First-principles data

Compound  Symmetry  System  Functional  Remark  Result
S  #2  external pressure of 1.5 GPa  rev-vdW-DF2  doubtful  electron effective mass 0.82 m_e
barium calcium titanium oxide BaCaTi2O6  #38  -1.5% biaxial strain parallel to (010)  DFT (r2SCAN)  -  lattice constant a 7.701 Å; lattice constant b 5.622 Å; lattice constant c 5.533 Å; density 5.118 g/cm³; mean distance to the nearest neighbour 2.036 Å; shortest distance from Ca to its first shell of neighbours 2.484 Å
Cs2NaAsBr6  Fm-3m  -  hybrid DFT (HSE06)  -  formation energy -1.37 eV/atom
Zr4Ru3PtGe4  Pm  -  DFT (r2SCAN)  -  formation energy -0.88 eV/atom
iron gallium germanide Fe5Ga2Ge  #139  -  DFT (r2SCAN)  -  magnetic moment 0.00 μB/atom
hexagonal Ga2S3  -  F-for-S substitution (F_S), 6a site at x = 0.01, y = 0.67, z = 0.71, growth conditions giving the lowest defect formation energy  r2SCAN with HSE06 band edges  -  formation energy with Fermi level at valence band top (charge +1) -0.64 eV; formation energy with Fermi level at valence band top (charge 0) 1.46 eV; formation energy with Fermi level at valence band top (charge -1) 3.11 eV; formation energy with Fermi level at valence band top (charge -2) 6.26 eV; formation energy with Fermi level at valence band top (charge -3) 9.33 eV
Sm2Te  R-3m  -  hybrid DFT (HSE06)  4f levels left out  computed band gap 0.00 eV
Sr3Al4Si2  C2/m  -  DFT (r2SCAN)  -  volume 26.1 Å³/atom
K2VO8P2  #100  -  hybrid DFT (HSE06)  -  computed band gap 4.33 eV
intermetallic BaCuAl  #62  -  DFT (r2SCAN)  -  permittivity at 633 nm (ε1) -3.8; permittivity at 633 nm (ε2) 24
intermetallic Ni12IrCu3  #123  -  DFT (r2SCAN)  -  sizes of spin moments (with spin-orbit coupling, Ir) 0.73 μB; net spin moment (with spin-orbit coupling) 8.50 μB per formula unit
stannite-type SnHgCu2Te4  -  -  DFT (r2SCAN)  -  magnetic moment 0.00 μB/atom
C3H7NO2S  P21/c  -  r2SCAN+rVV10  -  quadrupole coupling size (S) 42.6 MHz; highest NQR line (S) 22.6 MHz
Co3(C4O4)2(OH)2  #12  -  DFT (r2SCAN)  -  magnetisation 0.32 T
Ca2V2O9  #15  -  DFT (r2SCAN)  -  field gradient Vzz (Ca) 3.57 ×10²¹ V/m²; field gradient's asymmetry (Ca) 0.65; quadrupole coupling size (Ca) 3.52 MHz; highest NQR line (Ca) 0.722 MHz; field gradient Vzz (V) 2.96 ×10²¹ V/m²; field gradient's asymmetry (V) 0.12
yttrium indium oxide Y4In2O  #11  (010) surface plane, 2 Y termination above Y2In2O  DFT (r2SCAN)  -  work function 2.60 eV
barium rhodium palladium antimonide Ba2Rh3PdSb4  #115  -  DFT (r2SCAN)  -  computed band gap with spin-orbit coupling 0.00 eV
BaNb2O6  C2221  holes  HSE06 + spin-orbit coupling  The holes are so heavy that they may hop rather than move in bands, which the calculation assumes  Seebeck coefficient at 900 K (doping 1e+18 per cm³) 819 μV/K; Seebeck coefficient at 900 K (doping 1e+19 per cm³) 621 μV/K; Seebeck coefficient at 900 K (doping 1e+20 per cm³) 423 μV/K; Seebeck coefficient at 900 K (doping 1e+21 per cm³) 226 μV/K
intermetallic In3Sn2  #166  -  DFT (r2SCAN)  -  states at Fermi level with spin-orbit coupling 0.49 per eV per atom
bismuth selenide BiSe2  #12  -  HSE06 + spin-orbit coupling  -  undoped Seebeck coefficient with scattering by density of states (600 K) -713 μV/K; undoped Seebeck coefficient with scattering by density of states (900 K) -474 μV/K
perovskite CaRbH3  -  -  DFT (r2SCAN)  -  electronic permittivity 2.96; ionic permittivity 6.74; refractive index 1.72; birefringence 0.000; reflectance below the gap 0.070; electronic polarisability 8.69 Å³ per formula unit
C15H16O4  #4  -  r2SCAN+rVV10  -  mean Bader charge (C) 0.24 e; mean Bader charge (H) 0.07 e; mean Bader charge (O) -1.17 e
PbBi2HfO6  R3  -  hybrid DFT (HSE06)  -  volume 16.2 Å³/atom
intermetallic ScHfPt2  #225  -  DFT (r2SCAN)  -  magnetic moment 0.00 μB/atom